When Ba2MoO4 (I4/mmm) is calculated with r²SCAN, the dominant hopping parameter t for the frontier d bands is 0.401 eV, the spread of the on-site energies of the frontier d orbitals is 0.01 eV, the frontier d-electron bandwidth W is 3.42 eV and the dimensionality of the strong-hopping network is 2.